First-principles data

crystal & symmetry & case & method & total magnetic moment per atom [μB per atom] & experimental value \\
\hline
tetragonal Mn2Sb & P4/nmm, no. 129 & - & r²SCAN & 0.3 & saturation moment per atom = 0.624 μB \\
Heusler AlCo2Ti & - & +3.6% biaxial strain in the (001) plane & r²SCAN & 0.2 & unstrained AlCo2Ti (L2_1, Fm-3m): saturation moment per atom = 0.175 μB \\
HgCu2Ba4Tl2O10 & I4/mmm, no. 139 & - & r²SCAN & 0.0 & - \\
Sn2Co2BaN & I4/mmm, no. 139 & - & r²SCAN & 0.0 & - \\